Computed values

We ran r2SCAN on ZrAsO4 [Cm] and found that its n_b is 1.859, its refractive index for light polarized at θ = 3° from z and φ = 0° from x is 1.877 and its refractive index for light polarized at θ = 87° from z and φ = 180° from x is 2.020.